First-principles data

Task: estimate the r2SCAN meta-GGA result for CsCl-type LaIn (Pm$\bar{3}$m).
Answer: Cv (T = 50 K) 31.0 J/(mol K), Cv (T = 100 K) 43.4 J/(mol K), Cv (T = 200 K) 48.2 J/(mol K), Cv (T = 298 K) 49.0 J/(mol K), Cv (T = 600 K) 49.6 J/(mol K) and Cv (T = 1000 K) 49.8 J/(mol K)

Task: estimate the r2SCAN+U result for CaLaMn$_2$O$_6$ (Pmn2$_1$).
Answer: energy above hull (E$_{hull}$) 0.0 meV per atom, electronic DOS g(E$_F$) 0.13 per eV per atom, γ$_{bare}$ 3.1 mJ/(mol K²) and crystal density 5.68 g/cm3
When La0.5Ca0.5MnO3 (alloy, orthorhombic perovskite, Pnma) is measured, the density is 5.69 g/cm³ (powder XRD Rietveld).

Task: estimate the r2SCAN meta-GGA result for Sc2ZrRh (P4/mmm).
Answer: energy above hull (E$_{hull}$) 67 meV per atom, cohesive energy of the solid 5.29 eV atom⁻¹, electronic DOS g(E$_F$) 0.85 per eV per atom, γ$_{bare}$ 8.00 mJ/(mol K²) and crystal density 5.84 g/cm3

Task: estimate the r2SCAN meta-GGA result for AuCrS2 (R-3m, rhombohedral).
Answer: Cv (T = 50 K) 24.4 J/(mol K), Cv (T = 100 K) 47.2 J/(mol K), Cv (T = 200 K) 76.8 J/(mol K), Cv (T = 298 K) 88.0 J/(mol K), Cv (T = 600 K) 96.4 J/(mol K) and Cv (T = 1000 K) 98.4 J/(mol K)

Q: What does PBEsol+DMFT give for Ti$_2$VSi$_2$Ge (Cmmm)?
A: The electronic heat capacity coefficient is 10.026 mJ/(mol K²).

Q: What does r2SCAN meta-GGA give for Ti3Rh12Sn (P4/mmm)?
A: The energy above hull (E$_{hull}$) is 2 meV per atom, the cohesive energy of the solid is 5.74 eV atom⁻¹, the electronic DOS g(E$_F$) is 0.84 per eV per atom, the γ$_{bare}$ is 31.8 mJ/(mol K²), the crystal density is 10.91 g/cm3 and the E$_{form}$ (SOC) is -0.573 eV atom⁻¹.

Q: What does harmonic phonons in HSE06 (as a correction to r2SCAN's) give for MgTeO$_4$ (P2/c)?
A: The lattice vibrational entropy at 298 K from HSE06 harmonic phonons is 91.2 J/(mol K), the HSE06 harmonic constant-volume heat capacity C$_V$ at 298 K is 105.0 J/(mol K), the ω$_{upper}$/ω$_{lower}$ of the lowest phonon gap (HSE06, 1 if none) is 1.06, the maximum HSE06 phonon frequency at Γ (no NAC) is 838 cm^-1, the largest imaginary phonon frequency (HSE06, given as negative, 0 if none) is 0 cm^-1 and the HSE06 frequency of the softest zone-centre optic mode (negative when imaginary) is 165 cm^-1.

Q: What does r2SCAN meta-GGA give for MgNiRuAl (F$\bar{4}$3m)?
A: The energy above hull (E$_{hull}$) is 69 meV per atom, the cohesive energy of the solid is 4.46 eV atom⁻¹, the electronic DOS g(E$_F$) is 0.36 per eV per atom, the γ$_{bare}$ is 3.40 mJ/(mol K²) and the crystal density is 6.65 g/cm3.

Q: What does r2SCAN+rVV10 give for Hg$_2$CrTa$_2$Se$_6$ (C2/m)?
A: The energy above hull (E$_{hull}$) is 84 meV per atom, the cohesive energy of the solid is 4.11 eV atom⁻¹, the electronic DOS g(E$_F$) is 0.22 per eV per atom, the γ$_{bare}$ is 5.7 mJ/(mol K²), the crystal density is 7.61 g/cm3 and the E$_{form}$ (SOC) is -0.634 eV atom⁻¹.

Task: estimate the PBEsol+DMFT result for CaF2-type cobalt disilicide (CoSi2) ((001) biaxial strain, ε = +1%).
Answer: electronic heat capacity coefficient 2.643 mJ/(mol K²)
In the lab, unstrained CoSi2 (Fm-3m) shows a Sommerfeld coefficient of 3.69 mJ/(mol K²) (low-temperature specific heat).

Task: estimate the r2SCAN+rVV10 result for ordered AgI$_{0.75}$Br$_{0.25}$ (I$\bar{4}$2m).
Answer: 50 K vibrational entropy 35.2 J/(mol K), 100 K vibrational entropy 61.8 J/(mol K), 200 K vibrational entropy 94.0 J/(mol K), 298 K vibrational entropy 113.4 J/(mol K), 600 K vibrational entropy 148.0 J/(mol K) and 1000 K vibrational entropy 173.4 J/(mol K)

Q: What does r2SCAN meta-GGA give for Pd$_3$Au (Pmmn)?
A: The energy above hull (E$_{hull}$) is 27 meV per atom, the cohesive energy of the solid is 3.96 eV atom⁻¹, the electronic DOS g(E$_F$) is 1.13 per eV per atom, the γ$_{bare}$ is 10.60 mJ/(mol K²), the crystal density is 13.7 g/cm3 and the E$_{form}$ (SOC) is -0.037 eV atom⁻¹.

Q: What does r2SCAN meta-GGA give for Cu$_5$Sn$_4$ alloyed with Zn at 2 of 15 Cu positions?
A: The volume change vs. the unreacted elements is -4.98 %, the formation energy is -0.0151 eV/atom and the decomposition energy (compound minus competing phases) is 0.045 eV/atom.

Q: What does PBEsol+DMFT give for MnP-type vanadium(II) sulfide (VS) (ε_[100] = +0.8%, uniaxial)?
A: The electronic heat capacity coefficient is 7.818 mJ/(mol K²).

Task: estimate the r2SCAN meta-GGA result for CaMg$_3$Zn$_8$ (R3m).
Answer: energy above hull (E$_{hull}$) 30 meV per atom, cohesive energy of the solid 1.77 eV atom⁻¹, electronic DOS g(E$_F$) 0.25 per eV per atom, γ$_{bare}$ 7.1 mJ/(mol K²) and crystal density 5.19 g/cm3

Task: estimate the r2SCAN+rVV10 result for Ag$_3$BiTe$_4$ (C2/m).
Answer: energy above hull (E$_{hull}$) 42 meV per atom, cohesive energy of the solid 2.85 eV atom⁻¹, electronic DOS g(E$_F$) 0.38 per eV per atom, γ$_{bare}$ 7.12 mJ/(mol K²), crystal density 7.96 g/cm3 and E$_{form}$ (SOC) -0.065 eV atom⁻¹

Q: What does r2SCAN, quasi-harmonic to first order, at constant pressure, with the electrons' part, if any give for ZrSiO4 (I41/amd)?
A: The heat capacity at constant pressure at 300 K (r2SCAN) is 100.2 J/(mol K).
Experiment gives ZrSiO4 (I41/amd) a heat capacity of 98.4 J/(mol K) (zircon, 298 K).

Q: What does r2SCAN meta-GGA give for LaIn$_5$ (Immm)?
A: The energy above hull (E$_{hull}$) is 18 meV per atom, the cohesive energy of the solid is 3.04 eV atom⁻¹, the electronic DOS g(E$_F$) is 0.44 per eV per atom, the γ$_{bare}$ is 6.24 mJ/(mol K²) and the crystal density is 7.38 g/cm3.

Task: estimate the r2SCAN meta-GGA result for WRhB (Cmcm).
Answer: energy above hull (E$_{hull}$) 90 meV per atom, cohesive energy of the solid 6.80 eV atom⁻¹, electronic DOS g(E$_F$) 0.56 per eV per atom, γ$_{bare}$ 3.96 mJ/(mol K²), crystal density 14.23 g/cm3 and E$_{form}$ (SOC) -0.250 eV atom⁻¹

Q: What does r2SCAN meta-GGA give for Ag (metallic silver) (Fm$\bar{3}$m)?
A: The electronic part of the specific heat is 0.2 J/(mol K).

Task: estimate the r2SCAN meta-GGA result for Cu3Ag (Pmma).
Answer: energy above hull (E$_{hull}$) 88 meV per atom, cohesive energy of the solid 3.55 eV atom⁻¹, electronic DOS g(E$_F$) 0.27 per eV per atom, γ$_{bare}$ 2.56 mJ/(mol K²) and crystal density 9.58 g/cm3

Q: What does r2SCAN, quasi-harmonic to first order, at constant pressure, with the electrons' part, if any give for CoNiSi$_4$ (R$\bar{3}$m)?
A: The heat capacity at constant pressure at 300 K (r2SCAN) is 127.8 J/(mol K).

Task: estimate the PBEsol+DMFT result for RuCo$_4$NiCu$_2$ (Immm).
Answer: electronic heat capacity coefficient 127.68 mJ/(mol K²)

Task: estimate the r2SCAN+rVV10, harmonic, at constant volume result for AgAl$_5$O$_8$ (F$\bar{4}$3m).
Answer: C$_v$ (r2SCAN, harmonic, T = 298 K) 237 J/(mol K)

Task: estimate the r2SCAN meta-GGA result for Sr$_5$Mg$_2$Zn (Pbam).
Answer: energy above hull (E$_{hull}$) 57 meV per atom, cohesive energy of the solid 1.77 eV atom⁻¹, electronic DOS g(E$_F$) 0.65 per eV per atom, γ$_{bare}$ 12.24 mJ/(mol K²) and crystal density 2.89 g/cm3

Task: estimate the r2SCAN+rVV10 result for glassy Hf$_{0.92}$Si$_{0.08}$O$_2$ (remark: a learned potential made the glass).
Answer: vibrational entropy at 300 K 2.39 k_B per atom and zero-point energy per atom 70.3 meV per atom

Q: What does GGA-PBEsol give for NaSrP (P-62m)?
A: The S(298.15 K) is 102.69 J/(mol K).

Task: estimate the PBEsol+DMFT result for VWSi$_2$C$_4$ (P3m1).
Answer: electronic heat capacity coefficient 6.448 mJ/(mol K²)

Task: estimate the PBEsol+DMFT result for Ni$_3$Au (P6$_3$/mmc).
Answer: electronic heat capacity coefficient 101.00 mJ/(mol K²)

Q: What does a learned potential, harmonic, at constant volume, on a structure that the potential relaxed and DFT didn't give for Sr$_2$LaAuO$_6$ (P2$_1$/c) (element: Au)?
A: The constant-volume heat capacity C$_V$ at 298 K (MLIP, harmonic approximation) is 203 J/(mol K).

Q: What does r2SCAN+rVV10 give for a-Sn14.1In13Ga10O62.8 (remark: a learned potential made the glass)?
A: The vibrational entropy at 300 K is 2.45 k_B per atom and the zero-point energy per atom is 66.6 meV per atom.

Task: estimate the r2SCAN meta-GGA result for AgAu$_6$Zn$_2$ (C2/m).
Answer: energy above hull (E$_{hull}$) 26 meV per atom, cohesive energy of the solid 3.05 eV atom⁻¹, electronic DOS g(E$_F$) 0.26 per eV per atom, γ$_{bare}$ 5.58 mJ/(mol K²), crystal density 15.62 g/cm3 and E$_{form}$ (SOC) -0.122 eV atom⁻¹